[r2SCAN+rVV10] tetragonal CuMg2GaSe4 [I-42m, #121]: unit-cell volume = 379.8 Å³, number of formula units Z = 2